Cd2 Mg1 Sb2 (P4$_2$/nmc, No. 137) (temperature: 300) was studied in r²SCAN, where its lattice thermal conductivity along the c axis at room temperature (BTE, r2SCAN) equals 0.61 W/(m·K).
Cu4 O8 Ra1 Sr1 (Cmmm, No. 65) (temperature: 300) was studied in r²SCAN, where its lattice thermal conductivity along the c axis at room temperature (BTE, r2SCAN) equals 2.51 W/(m·K).
cubic yttrium oxyfluoride (F$\bar{4}$3m, No. 216) (temperature: 300) was studied in r²SCAN, where its lattice thermal conductivity along the c axis at room temperature (BTE, r2SCAN) equals 13.76 W/(m·K).
Within r²SCAN+rVV10, Be2 Si1 Te4 (I$\bar{4}$2m, No. 121) (temperature: 300) is found to have a lattice thermal conductivity along the c axis at room temperature (BTE, r2SCAN) of 1.04 W/(m·K).